triclinic (HCl)2(Br2) (P-1, No. 2) by r²SCAN+rVV10 → ΔHf -0.40 eV per atom
orthorhombic BaCuV2O7 (Pnma, No. 62), T = 300 K by r2SCAN → cubic-to-harmonic force ratio in percent at classical thermal displacements 15, percent of heat-carrying phonon scattering due to four-phonon processes 13, percentage of κ_lat carried by phonon coherences 18